At the r2SCAN+rVV10 level, Ba₂GaSbAs in P2₁/m, no. 11 shows a stiffness coefficient c46 of -3.8 GPa.

According to r2SCAN+U, Ca₂FeAl₂Si₄BO₁₆ in P-1, no. 2 has a stiffness coefficient c11 of 258 GPa, a stiffness coefficient c12 of 81.6 GPa, a stiffness coefficient c13 of 68.5 GPa, a stiffness coefficient c22 of 237 GPa, a stiffness coefficient c23 of 88.3 GPa and a stiffness coefficient c33 of 184 GPa.